DFT results

compound	symmetry	theory	calculated bandgap energy [eV]
Zn9Co2Sr	I41/amd	r²SCAN	0.00
CsYN4H8	C2/c	HSE06	3.94